Calculated properties

monoclinic La6SbSe5 [C2/m] was studied in r²SCAN+rVV10, where its wavelength (dip in reflectance) equals 620 nm and its reflectance (dip in reflectance) equals 13 %.
tetragonal PdCuGa4 [I4/mcm] was studied in r2SCAN meta-GGA, where its wavelength (dip in reflectance) equals 460 nm and its reflectance (dip in reflectance) equals 59 %.
triclinic C18H8N4Se2Te2 [P-1] was studied in r²SCAN+rVV10, where its wavelength (dip in reflectance) equals 490 nm and its reflectance (dip in reflectance) equals 7 %.
NiMn2O6 [P-31m] was studied in r²SCAN+U, where its wavelength (dip in reflectance) equals 620 nm and its reflectance (dip in reflectance) equals 16 %.
Within r2SCAN meta-GGA, tetragonal CaCu8As4 [I4/m] is found to have a wavelength (dip in reflectance) of 670 nm and a reflectance (dip in reflectance) of 42 %.
EuRh2Ge2 [I4/mmm] was studied in r2SCAN meta-GGA, where its wavelength (dip in reflectance) equals 490 nm and its reflectance (dip in reflectance) equals 39 %.
Ti6PdSe2 [P-62m] was studied in r2SCAN meta-GGA, where its wavelength (dip in reflectance) equals 450 nm and its reflectance (dip in reflectance) equals 52 %.
tetragonal Ti2FeAl [P4/mmm] was studied in r2SCAN meta-GGA, where its wavelength (dip in reflectance) equals 700 nm and its reflectance (dip in reflectance) equals 51 %.
Within r2SCAN meta-GGA, hexagonal PtGe [P6_3/mmc] is found to have a wavelength (dip in reflectance) of 590 nm and a reflectance (dip in reflectance) of 57 %.
Within r2SCAN meta-GGA, orthorhombic LaMgSi3 [Cmcm] is found to have a wavelength (dip in reflectance) of 480 nm and a reflectance (dip in reflectance) of 45 %.
Within r2SCAN meta-GGA, tetragonal La3Pt2Si2N3 [I4/mmm] is found to have a wavelength (dip in reflectance) of 660 nm and a reflectance (dip in reflectance) of 26 %.
cubic LaYSc2 [Fm-3m] was studied in r2SCAN meta-GGA, where its wavelength (dip in reflectance) equals 520 nm and its reflectance (dip in reflectance) equals 43 %.
tetragonal Ba2Zn3InGa4 [P-4m2] was studied in r2SCAN meta-GGA, where its wavelength (dip in reflectance) equals 670 nm and its reflectance (dip in reflectance) equals 52 %.
Within r2SCAN meta-GGA, cubic ReTcO6 [Fm-3m] is found to have a wavelength (dip in reflectance) of 610 nm and a reflectance (dip in reflectance) of 3 %.
Within r2SCAN meta-GGA, Y5Ru2Rh [I4/mcm] is found to have a wavelength (dip in reflectance) of 550 nm and a reflectance (dip in reflectance) of 53 %.
Within r2SCAN meta-GGA, orthorhombic CaAgGa [Pnma] is found to have a wavelength (dip in reflectance) of 740 nm and a reflectance (dip in reflectance) of 56 %.
monoclinic Hf5S8 [C2/m] was studied in r2SCAN meta-GGA, where its wavelength (dip in reflectance) equals 550 nm and its reflectance (dip in reflectance) equals 14 %.
Within r2SCAN meta-GGA, tetragonal MnPt6Zn [P4/mmm] is found to have a wavelength (dip in reflectance) of 570 nm and a reflectance (dip in reflectance) of 57 %.
La6As2SeS3 [C2/m] was studied in r²SCAN+rVV10, where its wavelength (dip in reflectance) equals 670 nm and its reflectance (dip in reflectance) equals 7 %.
tetragonal Ti2PdPtCu2Ga2 [P-4m2] was studied in r2SCAN meta-GGA, where its wavelength (dip in reflectance) equals 510 nm and its reflectance (dip in reflectance) equals 41 %.
monoclinic Ag5TeO4 [C2/m] was studied in r2SCAN meta-GGA, where its wavelength (dip in reflectance) equals 390 nm and its reflectance (dip in reflectance) equals 19 %.
tetragonal BaMgRhSi [P4/nmm] was studied in r2SCAN meta-GGA, where its wavelength (dip in reflectance) equals 480 nm and its reflectance (dip in reflectance) equals 38 %.
tetragonal Sr5Si3 [I4/mcm] was studied in r2SCAN meta-GGA, where its wavelength (dip in reflectance) equals 720 nm and its reflectance (dip in reflectance) equals 36 %.
Mg2NiAu [P4/mmm] was studied in r2SCAN meta-GGA, where its wavelength (dip in reflectance) equals 630 nm and its reflectance (dip in reflectance) equals 56 %.
hexagonal Ti4CuInN2 [P-6m2] was studied in r2SCAN meta-GGA, where its wavelength (dip in reflectance) equals 580 nm and its reflectance (dip in reflectance) equals 48 %.
orthorhombic La2Pd2In [Immm] was studied in r2SCAN meta-GGA, where its wavelength (dip in reflectance) equals 390 nm and its reflectance (dip in reflectance) equals 38 %.
Within r2SCAN meta-GGA, ScZr3C2 [P-3m1] is found to have a wavelength (dip in reflectance) of 520 nm and a reflectance (dip in reflectance) of 28 %.
Within r2SCAN meta-GGA, orthorhombic ScRuPtZn [Pmmm] is found to have a wavelength (dip in reflectance) of 690 nm and a reflectance (dip in reflectance) of 49 %.
Within r2SCAN meta-GGA, tetragonal YSc2InO [P4/mmm] is found to have a wavelength (dip in reflectance) of 580 nm and a reflectance (dip in reflectance) of 51 %.
monoclinic Sr2Zn2Ge [C2/m] was studied in r2SCAN meta-GGA, where its wavelength (dip in reflectance) equals 390 nm and its reflectance (dip in reflectance) equals 38 %.
SrRh4Si3 [P4/mmm] was studied in r2SCAN meta-GGA, where its wavelength (dip in reflectance) equals 720 nm and its reflectance (dip in reflectance) equals 48 %.
hexagonal Zr4InC2Sb [P-6m2] was studied in r2SCAN meta-GGA, where its wavelength (dip in reflectance) equals 410 nm and its reflectance (dip in reflectance) equals 39 %.